DFT results

PET-OMat-S (machine-learned potential) predicts that SrNiCuSi (space group R3m) has a C44 of 14.09 GPa, an isotropic Poisson ratio (VRH) of 0.310, a longitudinal sound velocity vl (polycrystalline) of 4.622 km s⁻¹, a transverse sound velocity vt of the polycrystalline aggregate of 2.425 km s⁻¹ and a Debye temperature ΘD from the average sound velocity of 301.8 K.

DFT (r2SCAN) predicts that GeSiO4 (space group P3_121) has a highest longitudinal piezoelectric constant e of 0.22 C m⁻², a longitudinal d_max of 4.0 pC/N, a maximum shear piezoelectric coefficient d of 8.1 pC/N, an unsigned hydrostatic piezo coefficient dh of 0.0 pC/N, a maximum longitudinal piezoelectric voltage coefficient of 85.3 mV m/N and a largest electromechanical coupling k_t² of 1.5 %.